First-principles data

Compound	Space group	Case	Functional	Remark	Result
HfMgSnZn	Pmmm	-	r²SCAN	-	density of states at the Fermi level 0.35 per eV per atom
Fe2C2N3H3F5	C2/c	-	r²SCAN	-	magnetization M 0.0 Bohr magnetons per atom
Sc2RhIrGa4	Amm2	-	r²SCAN	-	real dielectric function ε_1(633 nm) -3.8; imaginary part of the dielectric constant at a wavelength of 633 nm 16
akdalaite (Al5HO8)	-	-	r²SCAN	-	non-SOC r2SCAN band gap 5.93 eV
Dy2BC	C2/m	-	r²SCAN	-	formation enthalpy -0.5 eV per atom
KGaSe2	I4/mcm	on the lattice of KGaPo2	PET-MAD-S 1.6 (machine-learned potential)	-	softest optical mode frequency at q = 0 (negative if unstable) -45.91 cm^-1
CeNaNiSe3	P21/m	-	r2SCAN+rVV10	-	magnetization M 0.4 Bohr magnetons per atom
Se5Si2Sr2	P21/c	point defect Cl_Se, site 4e at 0.33 0.51 0.29, in the growth that favours it most	r2SCAN+rVV10 with HSE06 band edges	-	ΔE_f(q = +1) with the Fermi energy at the VBM -0.93 eV; ΔE_f(q = -1) with the Fermi energy at the VBM 3.82 eV
B4Ni4Sr	P42/n	-	r²SCAN	-	plasma energy 3.60 eV; root-mean-square Fermi velocity 3.72 ×10⁵ m/s; ρ·λ 14.8 ×10⁻¹⁶ Ω m²; lowest Drude plasma frequency 3.23 eV; Drude plasma energy (maximum over directions) 4.24 eV; resistivity × MFP along the best axis 11.8 ×10⁻¹⁶ Ω m²
ReW2	Cmmm	-	HSE	-	softest optical mode frequency at q = 0 (negative if unstable) 63.31 cm^-1
Ag2F8Si	C2/m	-	r²SCAN	-	Curie–Weiss θ -70 K
Er6GaNi2	Immm	-	r²SCAN	-	plasma energy 1.78 eV; root-mean-square Fermi velocity 1.85 ×10⁵ m/s; ρ·λ 32.2 ×10⁻¹⁶ Ω m²; lowest Drude plasma frequency 1.66 eV; Drude plasma energy (maximum over directions) 2.01 eV; resistivity × MFP along the best axis 26.2 ×10⁻¹⁶ Ω m²
Ba2FeO6Pb	Fm-3m	-	r²SCAN	not the ground state	magnetization M 0.4 Bohr magnetons per atom
Au4CaYZn2	P4/mmm	-	r²SCAN	-	principal EFG component V_zz at the Ca site 0.25 ×10²¹ V/m²; EFG asymmetry parameter η at the Ca site 0.00; magnitude of the Ca quadrupole coupling constant 0.244 MHz; max. NQR freq. (Ca) 0.052 MHz; principal EFG component V_zz at the Y site -0.96 ×10²¹ V/m²; EFG asymmetry parameter η at the Y site 0.00
Ge5La8Rh	I-4	-	r²SCAN	-	volume per atom 29 A^3/atom
C2MoTi	R3m	-	r²SCAN	-	average on-site force constant of Ti 300 N/m; average on-site force constant of Mo 454 N/m; average on-site force constant of C 274 N/m